Simulation summary

Compound & Symmetry & Case & Theory & Remark & Result \\
\hline
Sr3Mn2O6 & R-3c & at 300 K & r2SCAN+U & - & cutoff frequency for 50% of the phonon heat transport in 100 nm grains 88 1/cm; cutoff frequency for 90% of the phonon heat transport in 100 nm grains 245 1/cm \\
HNbSSe & R3m & 2 + 2 superlattice & r2SCAN+D3(BJ) & - & arithmetic mean of the Voigt and Reuss shear moduli 36.51 GPa; Young's modulus (Voigt–Reuss–Hill average) 90.31 GPa; elastic stiffness constant C$_{11}$ 223.7 GPa; elastic stiffness constant C$_{12}$ 66.94 GPa; elastic stiffness constant C$_{13}$ 10.29 GPa; elastic stiffness constant C$_{33}$ 48.07 GPa \\
Fe$_{5}$MnNi$_{6}$ & Cmmm & - & r²SCAN & - & avg. Bader charge (Mn) 0.57 e; avg. Bader charge (Fe) 0.32 e; avg. Bader charge (Ni) -0.36 e \\
double perovskite CaMoO$_{6}$Sr$_{2}$ & - & substitutional thulium on the calcium site & r2SCAN with HSE06 band edges & further charges may be stable; Its formation energy is below zero at every Fermi level, so either the crystal takes up this defect in bulk, or a competing phase that would limit it isn't listed; 4f levels left out & charge-state transition level (+/0) referenced to the VBM 3.18 eV; charge-state transition level (+/0) under the CBM 0.60 eV \\
Ga$_{3}$NiY & Pnma & - & r²SCAN & - & average interband dielectric loss factor ε″ over the 800–2500 nm band 36 \\
AgF$_{4}$NaO$_{4}$V$_{2}$ & P2/c & - & r²SCAN & - & elastic modulus c$_{44}$ 33.8 GPa; elastic modulus c$_{55}$ 29.3 GPa; elastic modulus c$_{66}$ 16.3 GPa; elastic modulus c$_{15}$ -3.7 GPa; elastic modulus c$_{25}$ 7.1 GPa; elastic modulus c$_{35}$ -10.6 GPa \\
CsBiF6 & R-3 & interstitial F & r2SCAN with HSE06 band edges & - & no. of unpaired electrons for defect charge +1 0.00; no. of unpaired electrons for defect charge 0 1; no. of unpaired electrons for defect charge -1 0.00 \\
MoN$_{4}$Zn$_{3}$ & Pmn2$_{1}$ & at 600 K & r²SCAN & - & third-order force as a percentage of the second-order force for classical thermal displacements 22; four-phonon scattering as a percentage of all scattering of heat-carrying phonons 14; coherence contribution to lattice thermal conductivity in percent 3 \\